crystal, method, remark, result
amorphous 78SiO₂·22Al₂O₃, r²SCAN+rVV10, a learned potential made the glass; this method failed its lab check; its conductivities tend to be low, AF thermal conductivity at 600 K 1.12 W/m·K
amorphous Ge₃₈Sb₂₉Se₃₃, r²SCAN+rVV10, a learned potential made the glass; this method failed its lab check; its conductivities tend to be low, AF thermal conductivity at 600 K 0.182 W/m·K
amorphous 64Al₂O₃·36Y₂O₃, r²SCAN+rVV10, a learned potential made the glass; this method failed its lab check; its conductivities tend to be low, AF thermal conductivity at 600 K 1.23 W/m·K
amorphous Al56Si30P14 oxide, r²SCAN+rVV10, a learned potential made the glass; the cells have voids; this method failed its lab check; its conductivities tend to be low, AF thermal conductivity at 600 K 1.18 W/m·K
amorphous Ge₁₀As₁₇Se₇₃, r²SCAN+rVV10, a learned potential made the glass; this method failed its lab check; its conductivities tend to be low, AF thermal conductivity at 100 K 0.130 W/m·K; AF thermal conductivity at 150 K 0.137 W/m·K; AF thermal conductivity at 200 K 0.141 W/m·K; AF thermal conductivity at 250 K 0.142 W/m·K; AF thermal conductivity at 400 K 0.144 W/m·K; AF thermal conductivity at 500 K 0.145 W/m·K
amorphous Si₃₆B₂₁N₁₆H₂₇ (2.011 g/cc), r²SCAN+rVV10, a learned potential made the glass; this method failed its lab check; its conductivities tend to be low, AF thermal conductivity at 100 K 0.333 W/m·K; AF thermal conductivity at 150 K 0.452 W/m·K; AF thermal conductivity at 200 K 0.532 W/m·K; AF thermal conductivity at 250 K 0.587 W/m·K; AF thermal conductivity at 400 K 0.675 W/m·K; AF thermal conductivity at 500 K 0.705 W/m·K
amorphous Sn52Zn48 oxide, r²SCAN+rVV10, a learned potential made the glass; this method failed its lab check; its conductivities tend to be low, AF thermal conductivity at 100 K 0.457 W/m·K; AF thermal conductivity at 150 K 0.600 W/m·K; AF thermal conductivity at 200 K 0.696 W/m·K; AF thermal conductivity at 250 K 0.761 W/m·K; AF thermal conductivity at 400 K 0.862 W/m·K; AF thermal conductivity at 500 K 0.892 W/m·K
amorphous 29.9Al₂O₃·39ZrO₂·19.5SiO₂·11.7HfO₂, r²SCAN+rVV10, a learned potential made the glass; this method failed its lab check; its conductivities tend to be low, AF thermal conductivity at 600 K 1.20 W/m·K